Crystal	Symmetry	System	Method	Calculated largest gap near EF [eV]	Calculated energy of the lowest unoccupied state relative to the highest occupied state [eV]
Cs2CoS2F	P-3m1	-	HSE06	2.146	2.146
Cu₃Ga₃Se₂Te₄	Cc	phosphorus-for-selenium substitution (P_Se) (site 1 of 2), 1 in every 4 substituted	r2SCAN+D3(BJ)	0.715	0.000